{"compound": "monoclinic Ga₅Pd", "space_group": "P2₁/m, No. 11", "method": "r²SCAN", "energy above hull [meV/atom]": 33, "cohesive energy [eV/atom]": 3.25, "states at Fermi level [per eV per atom]": 0.21, "unenhanced Sommerfeld coefficient [mJ/(mol K²)]": 3.00, "density [g/cm³]": 7.09}
{"compound": "hexagonal CuCr₃Ta₂", "space_group": "P6₃/mmc, No. 194", "method": "r²SCAN", "energy above hull [meV/atom]": 114, "cohesive energy [eV/atom]": 4.93, "states at Fermi level [per eV per atom]": 0.92, "unenhanced Sommerfeld coefficient [mJ/(mol K²)]": 12.96, "density [g/cm³]": 11.82, "formation energy with spin-orbit coupling [eV/atom]": 0.107}
{"compound": "orthorhombic MoSi₂", "space_group": "Pnma, No. 62", "method": "r²SCAN", "energy above hull [meV/atom]": 8, "cohesive energy [eV/atom]": 5.45, "states at Fermi level [per eV per atom]": 0.07, "unenhanced Sommerfeld coefficient [mJ/(mol K²)]": 0.54, "density [g/cm³]": 5.98, "expt.": "MoSi2 (C11b, I4/mmm): density 6.3 g/cm³; MoSi2 (I4/mmm): Sommerfeld coefficient 0.57 mJ/(mol K²) (low-temperature specific heat)"}
{"compound": "Y2Co2Sn", "space_group": "C2/c", "method": "r²SCAN", "energy above hull [meV/atom]": 136, "cohesive energy [eV/atom]": 4.56, "states at Fermi level [per eV per atom]": 0.45, "unenhanced Sommerfeld coefficient [mJ/(mol K²)]": 5.35, "density [g/cm³]": 6.79, "formation energy with spin-orbit coupling [eV/atom]": -0.367}
{"compound": "tetragonal Pt₄SrSi₄", "space_group": "I422, No. 97", "method": "r²SCAN", "energy above hull [meV/atom]": 0.0, "cohesive energy [eV/atom]": 5.67, "states at Fermi level [per eV per atom]": 0.14, "unenhanced Sommerfeld coefficient [mJ/(mol K²)]": 2.97, "density [g/cm³]": 9.97, "formation energy with spin-orbit coupling [eV/atom]": -0.850}
{"compound": "trigonal Ga₂InTi₉N₃", "space_group": "P-3m1, No. 164", "method": "PBEsol+DMFT", "electronic heat capacity coefficient γ [mJ/(mol K²)]": 41.96}
{"compound": "La2ScZrP4", "space_group": "P2/m", "method": "r²SCAN", "energy above hull [meV/atom]": 42, "cohesive energy [eV/atom]": 5.58, "states at Fermi level [per eV per atom]": 0.23, "unenhanced Sommerfeld coefficient [mJ/(mol K²)]": 4.40, "density [g/cm³]": 4.91}
{"compound": "Ti3Fe2Pd", "space_group": "P4/mmm", "system": "(110) surface, 4.1 Å film", "method": "PBEsol+DMFT", "electronic heat capacity coefficient γ [mJ/(mol K²)]": 17.940}
{"compound": "tetragonal Ga₂Ni₄Ba", "space_group": "P4₂/mnm, No. 136", "method": "r²SCAN", "energy above hull [meV/atom]": 195, "cohesive energy [eV/atom]": 3.89, "states at Fermi level [per eV per atom]": 0.48, "unenhanced Sommerfeld coefficient [mJ/(mol K²)]": 7.98, "density [g/cm³]": 7.70}
{"compound": "MgCoGa", "space_group": "Imma", "method": "r²SCAN", "energy above hull [meV/atom]": 0.0, "cohesive energy [eV/atom]": 3.29, "states at Fermi level [per eV per atom]": 0.38, "unenhanced Sommerfeld coefficient [mJ/(mol K²)]": 2.67, "density [g/cm³]": 5.79}
{"compound": "hexagonal Sn₆V₆La", "space_group": "P6/mmm, No. 191", "method": "r²SCAN", "energy above hull [meV/atom]": 24, "cohesive energy [eV/atom]": 4.23, "states at Fermi level [per eV per atom]": 0.53, "unenhanced Sommerfeld coefficient [mJ/(mol K²)]": 16.4, "density [g/cm³]": 7.38, "formation energy with spin-orbit coupling [eV/atom]": -0.266}
{"compound": "tetragonal SnSi₂As₄", "space_group": "P-42m, No. 111", "method": "r²SCAN", "isochoric heat capacity (50 K) [J/(mol K)]": 49.0, "isochoric heat capacity (100 K) [J/(mol K)]": 98.0, "isochoric heat capacity (200 K) [J/(mol K)]": 143.5, "isochoric heat capacity (298 K) [J/(mol K)]": 158.9, "isochoric heat capacity (600 K) [J/(mol K)]": 170.1, "isochoric heat capacity (1000 K) [J/(mol K)]": 172.9}
{"compound": "cubic Pt₆Mn₂B", "space_group": "Fm-3m, No. 225", "method": "r²SCAN", "energy above hull [meV/atom]": 0.0, "cohesive energy [eV/atom]": 5.73, "states at Fermi level [per eV per atom]": 0.41, "unenhanced Sommerfeld coefficient [mJ/(mol K²)]": 8.73, "density [g/cm³]": 16.35, "formation energy with spin-orbit coupling [eV/atom]": -0.500}
{"compound": "hexagonal Cu₂Si", "space_group": "P-62m, No. 189", "method": "r²SCAN", "energy above hull [meV/atom]": 96, "cohesive energy [eV/atom]": 4.12, "states at Fermi level [per eV per atom]": 0.22, "unenhanced Sommerfeld coefficient [mJ/(mol K²)]": 1.56, "density [g/cm³]": 7.13}
{"compound": "orthorhombic PdHfSi", "space_group": "Pnma, No. 62", "method": "r²SCAN", "energy above hull [meV/atom]": 0.0, "cohesive energy [eV/atom]": 6.02, "states at Fermi level [per eV per atom]": 0.06, "unenhanced Sommerfeld coefficient [mJ/(mol K²)]": 0.42, "density [g/cm³]": 10.81, "formation energy with spin-orbit coupling [eV/atom]": -0.978}
{"compound": "monoclinic GaNi₂Y₄Ge₄", "space_group": "C2/m, No. 12", "method": "r²SCAN", "energy above hull [meV/atom]": 12, "cohesive energy [eV/atom]": 4.86, "states at Fermi level [per eV per atom]": 0.32, "unenhanced Sommerfeld coefficient [mJ/(mol K²)]": 8.2, "density [g/cm³]": 6.50}
{"compound": "monoclinic Co₂SiGe", "space_group": "P2₁, No. 4", "system": "at the lattice parameters of Ru₂SiGe", "method": "PBEsol+DMFT", "electronic heat capacity coefficient γ [mJ/(mol K²)]": 4.264}
{"compound": "hexagonal Zn₃RhLa₃Ge₂", "space_group": "P-62m, No. 189", "method": "PBEsol+DMFT", "electronic heat capacity coefficient γ [mJ/(mol K²)]": 9.801}
{"compound": "monoclinic AlTeO₃F", "space_group": "P2₁/c, No. 14", "method": "r²SCAN", "isochoric heat capacity (50 K) [J/(mol K)]": 13.2, "isochoric heat capacity (100 K) [J/(mol K)]": 40.2, "isochoric heat capacity (200 K) [J/(mol K)]": 84.0, "isochoric heat capacity (298 K) [J/(mol K)]": 109.2, "isochoric heat capacity (600 K) [J/(mol K)]": 136.8, "isochoric heat capacity (1000 K) [J/(mol K)]": 144.6}
{"compound": "TbRuAsO", "space_group": "P4/nmm", "method": "r²SCAN", "energy above hull [meV/atom]": 0.0, "states at Fermi level [per eV per atom]": 0.23, "unenhanced Sommerfeld coefficient [mJ/(mol K²)]": 2.20, "density [g/cm³]": 8.88}
{"compound": "monoclinic Mo₂Zn₃O₉", "space_group": "P2₁/m, No. 11", "method": "r²SCAN", "isochoric heat capacity (50 K) [J/(mol K)]": 64, "isochoric heat capacity (100 K) [J/(mol K)]": 140, "isochoric heat capacity (200 K) [J/(mol K)]": 224, "isochoric heat capacity (298 K) [J/(mol K)]": 267, "isochoric heat capacity (600 K) [J/(mol K)]": 319, "isochoric heat capacity (1000 K) [J/(mol K)]": 337}
{"compound": "tetragonal Pt₂NiV", "space_group": "P4/mmm, No. 123", "method": "PBEsol+DMFT", "electronic heat capacity coefficient γ [mJ/(mol K²)]": 33.944}
{"compound": "YPS", "space_group": "Pnma", "method": "r²SCAN", "vibrational entropy (50 K) [J/(mol K)]": 4.5, "vibrational entropy (100 K) [J/(mol K)]": 20.7, "vibrational entropy (200 K) [J/(mol K)]": 54.6, "vibrational entropy (298 K) [J/(mol K)]": 80.1, "vibrational entropy (600 K) [J/(mol K)]": 129.3, "vibrational entropy (1000 K) [J/(mol K)]": 166.8}
{"compound": "rhombohedral GaPdCa₂", "space_group": "R3m, No. 160", "method": "r²SCAN+rVV10", "energy above hull [meV/atom]": 103, "cohesive energy [eV/atom]": 3.53, "states at Fermi level [per eV per atom]": 0.69, "unenhanced Sommerfeld coefficient [mJ/(mol K²)]": 6.44, "density [g/cm³]": 3.71}
{"compound": "monoclinic GaCo", "space_group": "P2₁, No. 4", "method": "r²SCAN", "energy above hull [meV/atom]": 84, "cohesive energy [eV/atom]": 3.89, "states at Fermi level [per eV per atom]": 0.55, "unenhanced Sommerfeld coefficient [mJ/(mol K²)]": 2.60, "density [g/cm³]": 8.65}
{"compound": "orthorhombic Hf₃Mg₂Sc₂", "space_group": "Cmmm, No. 65", "method": "r²SCAN", "energy above hull [meV/atom]": 84, "cohesive energy [eV/atom]": 4.30, "states at Fermi level [per eV per atom]": 1.13, "unenhanced Sommerfeld coefficient [mJ/(mol K²)]": 18.62, "density [g/cm³]": 6.79, "formation energy with spin-orbit coupling [eV/atom]": 0.059}
{"compound": "tetragonal Au₂CdF₈", "space_group": "P4/mcc, No. 124", "method": "r²SCAN", "isochoric heat capacity (50 K) [J/(mol K)]": 66, "isochoric heat capacity (100 K) [J/(mol K)]": 131, "isochoric heat capacity (200 K) [J/(mol K)]": 199, "isochoric heat capacity (298 K) [J/(mol K)]": 231, "isochoric heat capacity (600 K) [J/(mol K)]": 261, "isochoric heat capacity (1000 K) [J/(mol K)]": 270}
{"compound": "Co₅Zn₄₀Zr₅₅ glass", "method": "r²SCAN", "remark": "a learned potential made the glass", "vibrational entropy at 300 K [k_B per atom]": 4.53, "zero-point energy [meV/atom]": 26.2}
{"compound": "monoclinic FeZr₂P₂", "space_group": "C2/m, No. 12", "method": "r²SCAN", "energy above hull [meV/atom]": 79, "cohesive energy [eV/atom]": 5.73, "states at Fermi level [per eV per atom]": 0.20, "unenhanced Sommerfeld coefficient [mJ/(mol K²)]": 2.40, "density [g/cm³]": 6.17}
{"compound": "orthorhombic CuRh₄Hf₃", "space_group": "Pmmm, No. 47", "method": "r²SCAN", "energy above hull [meV/atom]": 0.0, "cohesive energy [eV/atom]": 6.44, "states at Fermi level [per eV per atom]": 0.28, "unenhanced Sommerfeld coefficient [mJ/(mol K²)]": 5.20, "density [g/cm³]": 13.14, "formation energy with spin-orbit coupling [eV/atom]": -0.849}
{"compound": "tetragonal IrCoScSi₂", "space_group": "I-4m2, No. 119", "method": "r²SCAN", "energy above hull [meV/atom]": 45, "cohesive energy [eV/atom]": 5.93, "states at Fermi level [per eV per atom]": 0.43, "unenhanced Sommerfeld coefficient [mJ/(mol K²)]": 5.00, "density [g/cm³]": 8.02, "formation energy with spin-orbit coupling [eV/atom]": -0.880}
{"compound": "Sr2CuPtO6", "space_group": "R-3", "method": "r²SCAN", "energy above hull [meV/atom]": 64, "cohesive energy [eV/atom]": 4.65, "states at Fermi level [per eV per atom]": 0.47, "unenhanced Sommerfeld coefficient [mJ/(mol K²)]": 11.0, "density [g/cm³]": 7.26, "formation energy with spin-orbit coupling [eV/atom]": -1.644}